Calculated properties

According to r2SCAN, Fe4Ni5Si3 (space group Imm2) has a unit cell volume (24 atoms) of 265.4 Å³.